| compound | space group | functional | magnetic moment [μB per formula unit] |
|---|---|---|---|
| MoCo2Al | Fm-3m | HSE06 | 2.99 |